{"compound": "ordered Cd0.2Hg0.6Zn0.2Te", "space_group": "R3m, #160", "method": "HSE06 hybrid DFT", "calculated direct gap E_g,dir [eV]": 0.405}